{"compound": "Sc2GaN3", "space_group": "P2/m", "method": "r²SCAN", "net magnetic moment [μB/formula unit]": 0.00}
{"compound": "CdAsO2F", "space_group": "P4/nmm", "method": "r²SCAN", "net magnetic moment [μB/formula unit]": 0.00}
{"compound": "Pd9Pt2Ge2Te4", "space_group": "Fmm2", "method": "OFR2", "net magnetic moment [μB/formula unit]": 0.00}
{"compound": "Eu2O2S", "space_group": "P-3m1", "method": "MVS", "net magnetic moment [μB/formula unit]": 12.0}
{"compound": "YBi7W2Te2O24", "space_group": "P1", "method": "r2SCAN+U", "net magnetic moment [μB/formula unit]": 0.00}
{"compound": "Ca3SbBO3", "space_group": "P63/mmc", "method": "r2SCAN+rVV10", "net magnetic moment [μB/formula unit]": 0.00}
{"compound": "Hg2MnF6", "space_group": "Pca21", "method": "r2SCAN+U+rVV10", "remark": "the magnetic order is undecided", "net magnetic moment [μB/formula unit]": 0.00}
{"compound": "rock-salt CaO", "space_group": "Fm-3m", "method": "r²SCAN", "net magnetic moment [μB/formula unit]": 0.00}
{"compound": "Na2PbZn3Cl12", "space_group": "P-31m", "method": "rev-vdW-DF2", "net magnetic moment [μB/formula unit]": 0.00}
{"compound": "MnCoRuSi", "space_group": "F-43m", "method": "r²SCAN", "net magnetic moment [μB/formula unit]": 4.0}
{"compound": "TiNi14Sn", "space_group": "P4/mmm", "method": "r²SCAN", "net magnetic moment [μB/formula unit]": 6.99}
{"compound": "LaCrNi2Tl6", "space_group": "Pmmn", "method": "GGA-PBE", "remark": "another spin order may be lower", "net magnetic moment [μB/formula unit]": 3.79}
{"compound": "Ni2Ga2Ge", "space_group": "P63/mmc", "method": "r²SCAN", "net magnetic moment [μB/formula unit]": 0.00}
{"compound": "Ba2FeTaO6", "space_group": "P4/mmm", "method": "MS2", "remark": "not the ground state", "net magnetic moment [μB/formula unit]": 4.58}
{"compound": "LiAgC2", "space_group": "P-6m2", "method": "r2SCAN+D4", "net magnetic moment [μB/formula unit]": 0.00}
{"compound": "RbPaS3", "space_group": "I4/mcm", "method": "r2SCAN+rVV10", "net magnetic moment [μB/formula unit]": 0.00}